{"formula": "NbTa15", "sg": "#65", "xc": "DFT-r2SCAN", "energy above hull [meV/atom]": 9, "cohesive energy [eV/atom]": 7.86, "states at Fermi level [per eV per atom]": 1.27, "unenhanced Sommerfeld coefficient [mJ/(mol K²)]": 48.0, "density [g/cm³]": 16.14, "formation energy with spin-orbit coupling [eV/atom]": -0.001}